Li2AgUBr8 in P-1 by r²SCAN+U -> energy above the ground-state hull 42 meV/atom, mass density 4.32 g/cm3
C14H12CdO7 in Ima2 by r²SCAN+rVV10 -> energy above the ground-state hull 166 meV/atom, energy of cohesion 5.10 eV/atom, mass density 2.01 g/cm3
Ca2MgAsP in Cmc21 by r²SCAN -> energy above the ground-state hull 0.0 meV/atom, energy of cohesion 3.69 eV/atom, mass density 2.85 g/cm3
C10H7Cu3I2N2S in C2/m, monoclinic by r²SCAN+rVV10 -> energy above the ground-state hull 227 meV/atom, energy of cohesion 4.87 eV/atom, mass density 3.21 g/cm3, energy of formation including the spin-orbit interaction -0.012 eV/atom
AgPF6 in R-3m, rhombohedral by r²SCAN+rVV10 -> energy above the ground-state hull 0.0 meV/atom, energy of cohesion 3.99 eV/atom, mass density 4.59 g/cm3
ErPuI6 in R-3, rhombohedral by r²SCAN+rVV10 (remark: 4f levels left out) -> energy above the ground-state hull 58 meV/atom, mass density 5.88 g/cm3, total magnetic moment without the 4f contribution 0.00 μB per formula unit
FrTbO2 in P63/mmc by r²SCAN (remark: 4f levels left out) -> energy above the ground-state hull 24 meV/atom, mass density 8.84 g/cm3, energy of formation including the spin-orbit interaction -2.787 eV/atom
BaSrMgSbAs in Cmc21, orthorhombic by r²SCAN+rVV10 -> energy above the ground-state hull 80 meV/atom, energy of cohesion 3.52 eV/atom, mass density 4.46 g/cm3, energy of formation including the spin-orbit interaction -1.155 eV/atom
C12H14N2O2S4 in P21/c by r²SCAN+rVV10 -> energy above the ground-state hull 174 meV/atom, energy of cohesion 4.66 eV/atom, mass density 1.59 g/cm3
BaYCuTe2S in Cmcm, orthorhombic by r²SCAN+rVV10 -> energy above the ground-state hull 14 meV/atom, energy of cohesion 4.78 eV/atom, mass density 5.79 g/cm3, energy of formation including the spin-orbit interaction -1.639 eV/atom
C9H9NO3S in P-1, triclinic by r²SCAN+rVV10 -> energy above the ground-state hull 250 meV/atom, energy of cohesion 4.89 eV/atom, mass density 1.62 g/cm3
RbUCl6 in R-3m, rhombohedral by r²SCAN+U -> energy above the ground-state hull 6 meV/atom, mass density 3.45 g/cm3